First-principles data

Task: estimate the r²SCAN+rVV10 result for Rb$_2$Li$_2$CeS$_4$ (C2/m).
Answer: a-axis hole mass m$_h$,a 1.1 m0, hole effective mass along the b axis 2.8 m0 and hole effective mass m$_h$* normal to the (001) plane 22 m0